Simulation summary

MgCdTe2 (P-4m2, no. 115), biaxial ε∥ = -1.2%, (001) plane; PBEsol; cell volume per atom 33.6 Å³ per atom
Y0.833Gd2.167GaO6 (Cmc21, no. 36), chemically disordered alloy; r2SCAN; cell volume per atom 13.7 Å³ per atom
NbMoN (P4/nmm); HSE12+SOC; cell volume per atom 12.1 Å³ per atom
Mg2Pd8P (P4/mmm, no. 123); r2SCAN; cell volume per atom 15.1 Å³ per atom